Computed values

| Formula | Symmetry | Theory | Remark | Result |
|---|---|---|---|---|
| Hf2Pd2In | P4/mbm, tetragonal | r²SCAN | has imaginary modes | most negative phonon frequency -52 cm^-1; highest phonon frequency ω_max 209 cm^-1 |
| Ag3AsS4 | P-43n | r²SCAN | has imaginary modes | most negative phonon frequency -15 cm^-1; highest phonon frequency ω_max 401 cm^-1; highest longitudinal-optic mode frequency at the Brillouin zone centre 401 cm^-1 |
| AuScS2 | R3m, rhombohedral | r²SCAN | has imaginary modes | most negative phonon frequency -77 cm^-1; highest phonon frequency ω_max 412 cm^-1; highest longitudinal-optic mode frequency at the Brillouin zone centre 412 cm^-1 |
| Sc6IrTe2 | P-62m | r²SCAN | has imaginary modes | most negative phonon frequency -72 cm^-1; highest phonon frequency ω_max 272 cm^-1 |